{"compound": "P2Se", "space_group": "P21/m", "method": "r2SCAN+rVV10", "heat capacity C_v at 50 K [J/(mol K)]": 16.8, "heat capacity C_v at 100 K [J/(mol K)]": 36.0, "heat capacity C_v at 200 K [J/(mol K)]": 57.3, "heat capacity C_v at 298 K [J/(mol K)]": 65.7, "heat capacity C_v at 600 K [J/(mol K)]": 72.3, "heat capacity C_v at 1000 K [J/(mol K)]": 73.8}